Computed values

CsGeI3 [R3m]
functional: GLLB-SC
calculated excess of the least direct gap over the band gap in GLLB-SC: 0.00 eV